Calculations on BaMg3Cd2 in P6/mmm with PBEsol yield a total magnetic moment per atom of 0.00 μB per atom. With r2SCAN+rVV10, we obtain for Na2ZnNCl in P4/mmm a total magnetic moment per atom of 0.00 μB per atom. Calculations on Rh2BeAl in Fm-3m with r2SCAN yield a total magnetic moment per atom of 0.00 μB per atom. With r2SCANh, we obtain for In2GaAlN4 in I-4 a total magnetic moment per atom of 0.00 μB per atom.